DFT results

At the DFT-PBEsol level, In7NP6 (Imm2) shows a cell volume V of 664.3 Å³ and a number of formula units Z of 2.
At the PET-OMat-S (machine-learned potential) level, Ga6PAs5 (C2) shows a volume of the conventional unit cell (24 atoms) of 559.2 Å³ and a volume per atom of 23.30 Å³.
At the SevenNet-l3i5 (machine-learned potential) level, Na3HF2 (P-3m1) shows a unit cell volume of 79.08 Å³ and a number of atoms in the cell of 6.
At the r²SCANh level, Cd2Zn3I8 (P2_1/m) shows a unit cell volume of 1016 Å³, a number of atoms in the cell of 26 and a volume per atom of 39.06 Å³.
At the rev-vdW-DF2 level, zincblende ZnSe shows a conventional cell volume of 188.1 Å³ and a number of formula units Z of 4.
At the MACE-MPA-0 (machine-learned potential) level, MoFeAl6 (C2/m) shows a unit cell volume of 225.0 Å³ and a number of atoms in the cell of 16.
At the PET-OMAD-S (machine-learned potential) level, TaAl2 (I4/mmm) shows a volume of the conventional unit cell (Z = 2) of 98.48 Å³.
According to PET-OMat-S (machine-learned potential), CdMg4S2Se3 (I-4m2) has a volume of the conventional unit cell (20 atoms) of 517.8 Å³.